Simulation summary

## CdCsGdSe₃ [Cmcm]
r2SCAN+rVV10 results
mean vibrational wavenumber of the Cs sublattice: 54 cm-1
mean vibrational wavenumber of the Gd sublattice: 98 cm-1
mean vibrational wavenumber of the Cd sublattice: 109 cm-1
mean vibrational wavenumber of the Se sublattice: 133 cm-1